Simulation summary

1. BeAlTiO<sub>3</sub>(BO<sub>3</sub>) in #146, temperature: 300: r2SCAN+U lattice thermal conductivity along c at 300 K by the Boltzmann equation in r2SCAN+U 13.79 W/(m K)
2. brannerite-type CdV<sub>2</sub>O<sub>6</sub> in #12, temperature: 300: r2SCAN+U lattice thermal conductivity along c at 300 K by the Boltzmann equation in r2SCAN+U 3.12 W/(m K)